{"compound": "CrWO3", "space_group": "P21/c", "system": "at 600 K", "method": "r2SCAN+U", "cubic forces at classical thermal displacements percent of harmonic": 23, "four phonon percent of heat carrying phonons scattering": 8, "tunnelling percent of conductivity": 8}
{"compound": "Ni₁₁Ge₂Se₄", "space_group": "P4mm, No. 99", "method": "r2SCAN+rVV10", "mean Bader basin volume (Ni) [Å³]": 10.8, "mean Bader basin volume (Ge) [Å³]": 12.4, "mean Bader basin volume (Se) [Å³]": 21.8}
{"compound": "InBiS₂", "space_group": "C2/c, No. 15", "method": "HSE06 + spin-orbit coupling", "undoped Seebeck coefficient (second, 300 K) [μV/K]": -2, "undoped Seebeck coefficient (second, 900 K) [μV/K]": -5}
{"compound": "Al₂Ga₃P₃Sb₂", "space_group": "Imm2, No. 44", "system": "-3% (001) biaxial strain", "method": "rev-vdW-DF2", "remark": "doubtful: the gap is so narrow that the bands may be crossed or inverted", "calculated smallest direct gap [eV]": 0.333}
{"compound": "K₃B₆O₁₀Cl (KBOC)", "space_group": "R3m, No. 160", "method": "r²SCAN", "mean phonon frequency (K) [cm-1]": 128, "mean phonon frequency (B) [cm-1]": 893, "mean phonon frequency (O) [cm-1]": 583, "mean phonon frequency (Cl) [cm-1]": 96}
{"compound": "La2CuGaAl6", "space_group": "P4mm", "method": "GGA-PBEsol", "elastic constant C44 [GPa]": 58.01, "Poisson's ratio (Hill average)": 0.244, "longitudinal speed of sound in a polycrystal [km/s]": 5.557, "transverse speed of sound in a polycrystal [km/s]": 3.235, "elastic Debye temperature [K]": 395.7}
{"compound": "face-centered cubic aluminum", "method": "vdW-DF-cx", "bulk modulus [GPa]": 83, "measured": "bulk modulus = 72.2 GPa (300 K)"}
{"compound": "SnTi₆Sb", "space_group": "Pm-3, No. 200", "method": "r²SCAN", "mean Bader basin volume (Ti) [Å³]": 14.5, "mean Bader basin volume (Sn) [Å³]": 28.5, "mean Bader basin volume (Sb) [Å³]": 29.3}
{"compound": "Au(001) deposited on Sr-terminated SrSnO₃(010)", "method": "r2SCAN+rVV10", "remark": "this method failed a lab check: a work of adhesion's change between two substrates", "work of separation [J/m²]": 0.80, "work of adhesion (at most twice the metal's surface energy) [J/m²]": 0.80, "contact angle [degrees]": 115}
{"compound": "Nb6Mo5Co", "space_group": "Immm", "method": "r²SCAN", "shear modulus [GPa]": 85.5, "Young's modulus [GPa]": 226, "Poisson ratio": 0.32, "density [g/cm³]": 9.27, "hydrostatic bulk modulus [GPa]": 215, "universal anisotropy index": 0.46}
{"compound": "Rb2LiCoCl6", "space_group": "P-3m1", "system": "(11-20) surface, 6.8 Å film", "method": "HSE", "mean distance to the nearest neighbour [Å]": 2.464, "distance between the film's outermost nuclei [Å]": 6.297, "shortest distance between two atoms [Å]": 2.233}
{"compound": "MgSc2S4", "space_group": "Fd-3m", "method": "r²SCAN", "vibrational free energy (50 K) [meV/atom]": 43, "vibrational free energy (100 K) [meV/atom]": 41, "vibrational free energy (200 K) [meV/atom]": 29, "vibrational free energy (298 K) [meV/atom]": 6, "vibrational free energy (600 K) [meV/atom]": -102, "vibrational free energy (1000 K) [meV/atom]": -305}
{"compound": "C₁₀H₁₂Cl₂N₂Si", "space_group": "C2/c, No. 15", "method": "r2SCAN+rVV10", "electrons per atom (filled shells, C 2p)": 2.9, "band centre from the valence band top (filled shells, C 2p) [eV]": -4.66, "electrons per atom (filled shells, Cl 3p)": 5.6, "band centre from the valence band top (filled shells, Cl 3p) [eV]": -0.95}
{"compound": "BaMoO₆Se", "space_group": "P2₁/c, No. 14", "system": "substitutional K impurity at the Ba site (K(Ba)), growth conditions most conducive to defect formation", "method": "r2SCAN with HSE06 band edges", "formation energy with Fermi level in mid gap [eV]": 0.38}
{"compound": "Cr₂FeSeS₃", "space_group": "Cm, No. 8", "system": "absolute temperature 300 K", "method": "r²SCAN", "frequency below which heat is carried (50%) [cm-1]": 62, "frequency below which heat is carried (90%) [cm-1]": 153}
{"compound": "RhPO₄ (rhodium phosphate)", "space_group": "Imma, No. 74", "system": "positive charge carriers (holes)", "method": "HSE06 + spin-orbit coupling", "Seebeck coefficient at 300 K (doping 1e+18 per cm³) [μV/K]": 680, "Seebeck coefficient at 300 K (doping 1e+19 per cm³) [μV/K]": 482, "Seebeck coefficient at 300 K (doping 1e+20 per cm³) [μV/K]": 285, "Seebeck coefficient at 300 K (doping 1e+21 per cm³) [μV/K]": 102}
{"compound": "IrPTe", "space_group": "Pbca, No. 61", "method": "r²SCAN", "lattice thermal conductivity in its best direction at 300 K by the Boltzmann equation in r2SCAN [W/(m K)]": 29.72}
{"compound": "InCu₂Bi₂O₄S₂", "space_group": "I4/mmm, No. 139", "method": "r2SCAN+rVV10", "electrons per atom (filled shells, In 5s)": 0.6, "band centre from the Fermi level (filled shells, In 5s) [eV]": -6.11, "electrons per atom (filled shells, In 5p)": 0.7, "band centre from the Fermi level (filled shells, In 5p) [eV]": -4.54, "electrons per atom (filled shells, O 2p)": 4.9, "band centre from the Fermi level (filled shells, O 2p) [eV]": -3.64}
{"compound": "Yb7Au3", "space_group": "P63mc", "method": "r²SCAN", "mean Bader basin volume (Yb) [Å³]": 23.8, "mean Bader basin volume (Au) [Å³]": 39.1}
{"compound": "Y4SnSb2Se", "space_group": "P2/m", "method": "HSE", "calculated band gap [eV]": 0.00}
{"compound": "SnCdGeAsP", "space_group": "P1, No. 1", "system": "absolute temperature 300 K", "method": "r²SCAN", "lattice thermal conductivity [W/(m K)]": 3.1, "isotopically pure lattice thermal conductivity [W/(m K)]": 3.1, "lattice thermal conductivity in 100 nm grains [W/(m K)]": 1.9, "lattice thermal diffusivity [mm²/s]": 1.9, "isochoric heat capacity [MJ/(m³ K)]": 1.61, "heat capacity weighted anharmonic linewidth percent of frequency": 1.8}
{"compound": "Ca₃As₂P", "space_group": "P-62m, No. 189", "method": "r²SCAN", "volume [Å³ per atom]": 25.5}
{"compound": "TlF₃ (thallium(III) fluoride)", "space_group": "Im-3, No. 204", "method": "r²SCAN", "field gradient Vzz (Tl) [×10²¹ V/m²]": -0.197, "field gradient's asymmetry (Tl)": 0.00, "field gradient Vzz (F) [×10²¹ V/m²]": 15.4, "field gradient's asymmetry (F)": 0.23}
{"compound": "MnNb₃P₄", "space_group": "P-6m2, No. 187", "method": "r2SCAN+rVV10", "formation energy [eV per atom]": -0.98}